DFT results

HSE06 hybrid DFT run on sapphire (Al2O3), complex formed by a missing O atom and an Y substitutional on Al finished: binding energy (positive if they attract) (Y_Al(0) + v_O(+2) → Y_Al–v_O(+2)) = 0.96 eV, binding energy (positive if they attract) (Y_Al(0) + v_O(+1) → Y_Al–v_O(+1)) = 1.07 eV, binding energy (positive if they attract) (Y_Al(0) + v_O(0) → Y_Al–v_O(0)) = 0.83 eV, binding energy (positive if they attract) (Y_Al(0) + v_O(-1) → Y_Al–v_O(-1)) = 1.82 eV, binding energy (positive if they attract) (Y_Al(0) + v_O(-2) → Y_Al–v_O(-2)) = 1.83 eV
r2SCAN meta-GGA run on baddeleyite-type HfO2, complex formed by a C substitutional on O and a C substitutional on O (remark: C_O–C_O(+4) has rearranged away from the named sites; a level of C_O–C_O may be missing) finished: binding energy (positive if they attract) (C_O(+1) + C_O(+3) → C_O–C_O(+4)) = 4.13 eV
HSE06 hybrid DFT run on wurtzite AlN (P63mc), complex formed by H in an interstitial position and an O substitutional on N finished: binding energy (positive if they attract) (Fermi level at the valence band's top) = -0.60 eV, binding energy (positive if they attract) (Fermi level at mid-gap) = 0.13 eV, binding energy (positive if they attract) (Fermi level at the conduction band's bottom) = 0.08 eV, binding energy (positive if they attract) (between neutral defects) = 3.91 eV
HSE06 hybrid DFT run on monoclinic ZrO2 (P21/c), interstitial F next to interstitial F (remark: F_i can rearrange into a lower defect) finished: binding energy (positive if they attract) (F_i(-1) + F_i(-1) → F_i–F_i(-2)) = -0.09 eV